| compound | space group | system | theory | remark | result |
|---|---|---|---|---|---|
| TiGeSi2O8 | Immm | - | LDA+U | doubtful: it includes the strain energy of another functional's geometry | mixing enthalpy with respect to Cmmm GeSiO4 and Cmmm TiSiO4 23.68 meV per atom |
| CaRh2PdC | P4/mmm | - | r2SCAN meta-GGA | - | imaginary part of the dielectric constant due to interband transitions at 3 eV 14; imaginary part of the dielectric constant due to interband transitions at 5 eV 5.2 |
| Ta3Se4 | Pnnm | - | r2SCAN+rVV10 | - | largest local moment 0.56 μB; saturation magnetization 0.00 T; abs((N_↑ − N_↓)/(N_↑ + N_↓)) at EF 0.00 %; ferromagnetic stabilization energy relative to the lowest competing magnetic order -24 meV per magnetic atom |
| C14H14O3S | P-1 | - | r2SCAN+rVV10 | - | electron density-of-states effective mass 13 m_0; effective density of states for electrons at room temperature 1.2e+21 cm⁻³; energy distance from the lowest conduction band to the next 0.05 eV; effective mass of a hole (m*h) 20 m_0; m*_DOS,h 9.9 m_0; effective density of states in the valence band at room temperature 7.8e+20 cm⁻³ |
| CaCo3B (calcium cobalt boride) | Pm-3m | - | r2SCAN meta-GGA | doubtful: the cell's symmetry or starting geometry may have kept it from a lower structure; without LO-TO splitting | highest-frequency Γ mode without LO–TO splitting 586 1/cm |
| Mg4V2O9 (magnesium vanadium oxide) | P-3c1 | - | r2SCAN meta-GGA | - | mh (∥ ab) 2.1 m_0; c-axis hole effective mass 20 m_0 |
| zincospiroffite (Zn2Te3O8) | - | - | r2SCAN meta-GGA | - | percent expansion of the a axis for 1% volume expansion 0.38; percent change in lattice parameter b per 1% change in volume 0.21; percentage change in lattice constant c for a volume change of 1% 0.44 |
| Te | R-3 | As_Te | HSE06 hybrid DFT | - | acceptor ionization energy (0/-) 0.00 eV; acceptor level (0/-) below Ec 0.89 eV |
| Pr-Ir-Al compound Pr2Ir3Al | R-3m | (20-25) slab | r2SCAN meta-GGA | - | surface energy per unit area 1.5 J m⁻² |
| LaTiSbO6 | P312 | - | r2SCAN meta-GGA | - | G 57 GPa; Young's modulus of elasticity 150 GPa |
| body-centered cubic K (100) deposited on M'-type GdTaO4 (001) | - | - | r2SCAN+rVV10 | this method failed a lab check: work of separation | work of separation (WoS) 0.417 J m⁻² |
| zinc-blende AlAs | F-43m | vacancy of Al next to interstitial H | HSE06 hybrid DFT | v_Al–H_i can rearrange into a lower defect | donor level (+/0) above Ev 0.16 eV; donor ionization energy (+/0) 1.93 eV; acceptor ionization energy (0/-) 0.67 eV; acceptor level (0/-) below Ec 1.42 eV; double acceptor level (-/2-) above Ev 1.03 eV; double acceptor level (-/2-) below Ec 1.06 eV |
| amorphous Si74C15N11 at 2.215 g/cm³ | - | - | r2SCAN with HSE06's shift | a learned potential made the glass; this method failed a lab check: refractive index | refractive index at a wavelength of 633 nm 3.657 |
| La2FeIrSi4 (lanthanum iron iridium silicide) | Amm2 | - | r2SCAN meta-GGA | - | magnetization M 0.0 μB/atom |
| BaY2Si2O7F2 | P-1 | Zr_Y, site 2i at 0.17 0.2 0.62, in the growth that favours it most | r2SCAN with HSE06 band edges | - | formation energy (charge +1, Fermi level at VBM) -3.52 eV; formation energy (charge 0, Fermi level at VBM) 1.60 eV; formation energy (charge -1, Fermi level at VBM) 7.75 eV |
| LaYS2F2 | P4mm | - | r2SCAN meta-GGA | - | energy above hull (E_hull) 32 meV per atom; cohesive energy per atom 5.99 eV atom⁻¹; crystallographic density Dx 5.16 g/cc |